crystal & symmetry & system & method & result \\
\hline
rhombohedral InHf$_2$N & R3m, rhombohedral & - & r2SCAN meta-GGA & lowest optical-branch frequency at the BZ center (negative for an imaginary mode) 79.05 1/cm \\
orthorhombic ordered InP$_{0.75}$Sb$_{0.25}$ & Amm2, orthorhombic & (100)-plane biaxial strain: -0.75% & SOGGA & lowest optical-branch frequency at the BZ center (negative for an imaginary mode) 29.53 1/cm \\
Cs3Ag2Cl & P4/mmm & - & HSE06 hybrid DFT & lowest optical-branch frequency at the BZ center (negative for an imaginary mode) 21.73 1/cm \\
ScVO4 & P2/c & -1.6% uniaxial strain along [010] & r2SCAN meta-GGA & lowest optical-branch frequency at the BZ center (negative for an imaginary mode) 106.6 1/cm; average high-frequency dielectric constant 6.068; zero-frequency electronic refractive index (directional average) 2.463 \\
rhombohedral BaB$_2$GeO$_6$ & R-3, rhombohedral & -1.5% [0001] uniaxial strain & DFT (PBEsol) & lowest optical-branch frequency at the BZ center (negative for an imaginary mode) 103.2 1/cm; average high-frequency dielectric constant 3.364; zero-frequency electronic refractive index (directional average) 1.834; birefringence Δn (n$_e$ − n$_o$) -0.119 \\
tetragonal PtNiTi$_2$ & P4mm, tetragonal & - & HSE06 hybrid DFT & lowest optical-branch frequency at the BZ center (negative for an imaginary mode) 110.2 1/cm \\
TaIrP & Pnma & - & PET-MAD-S 1.6 (machine-learned potential) & lowest optical-branch frequency at the BZ center (negative for an imaginary mode) 51.23 1/cm \\
tetragonal Au$_2$Ti & P4/nmm, tetragonal & - & DFT (PBEsol) & lowest optical-branch frequency at the BZ center (negative for an imaginary mode) 75.14 1/cm; basal-plane ρ$_e$-ph at 300 K 11.27 μΩ-cm; c-axis resistivity due to electron-phonon scattering at 300 K 36.73 μΩ-cm; e-ph coupling constant 0.224; electron MFP at 300 K 10.70 nm \\
Hf3S4Te2 & C2/m & -1% biaxial strain in the (100) plane & r2SCAN+D3(BJ) & lowest optical-branch frequency at the BZ center (negative for an imaginary mode) 17.27 1/cm \\
tetragonal GaRb$_4$I$_5$ & I4, tetragonal & - & DFT (PBEsol) & lowest optical-branch frequency at the BZ center (negative for an imaginary mode) 29.00 1/cm; average high-frequency dielectric constant 3.390; zero-frequency electronic refractive index (directional average) 1.841; birefringence Δn (n$_e$ − n$_o$) -0.019 \\
InGaP2 & Cm & - & r2SCAN meta-GGA & lowest optical-branch frequency at the BZ center (negative for an imaginary mode) 56.51 1/cm \\
HP1-SiS$_2$ & - & - & rVV10 & lowest optical-branch frequency at the BZ center (negative for an imaginary mode) 80.10 1/cm \\